Simulation summary

calcium manganese oxide (CaMnO2) in R-3m, rhombohedral / PBEsol, harmonic / largest imaginary phonon frequency from PBEsol (shown as negative, 0 if none) 0 1/cm / upper edge of the PBEsol phonon spectrum 535 1/cm / PBEsol mean phonon frequency ⟨ω⟩ 264 1/cm / ratio of upper to lower edge frequency of the lowest phonon band gap (PBEsol, 1 if no gap) 1 / PBEsol zero-point energy 49.0 meV per atom / vibrational entropy at 298 K (PBEsol) 95.6 J/(mol K)
CoF2 in Fm-3m / PBEsol, harmonic / largest imaginary phonon frequency from PBEsol (shown as negative, 0 if none) 0 1/cm / upper edge of the PBEsol phonon spectrum 456 1/cm / PBEsol mean phonon frequency ⟨ω⟩ 263 1/cm / ratio of upper to lower edge frequency of the lowest phonon band gap (PBEsol, 1 if no gap) 1 / PBEsol zero-point energy 48.9 meV per atom / vibrational entropy at 298 K (PBEsol) 69.9 J/(mol K); vs measured: CoF2 (tetragonal, P42/mnm): standard entropy 82 J/(mol K) (298 K)